At the PET-OMat-S (machine-learned potential) level, Y2CoSn3 (Cm) shows a Hill shear modulus of 28.52 GPa, a VRH Young's modulus of 75.45 GPa, a Poisson's ratio ν_H in the Hill approximation of 0.323, an isotropic aggregate V_P of 3.950 km s⁻¹, a v_t (polycrystal) of 2.021 km s⁻¹ and a Debye characteristic temperature from elastic data of 235.3 K.
According to r2SCAN+rVV10 shifted to the HSE06 gap, the cesium silver lanthanum bromide CsAgLaBr6 (C2) has a n(589 nm) at 19° from the a axis of 1.75, a n at 589 nm along the indicatrix axis 27° from the crystallographic c axis of 2.15 and a refractive index at 589 nm for light polarized at 7° to b of 3.01.
According to r2SCAN+D3(BJ), LuPo (Fm-3m) has a DOS near E_F (about ±0.4 eV) of 0.648 states/eV per atom.
At the HSE06 level, SnAs4Se7 (P-3m1) shows a computed E_g (direct) of 0.62 eV, a computed band gap in the presence of spin-orbit coupling of 0.44 eV and a computed E_g^dir (with SOC) of 0.56 eV.